Crystal  Functional  Remark  Unit cell volume (Z = 1) [Å³]
CsCl-type CdSr  DFT-PBE  doubtful  67.45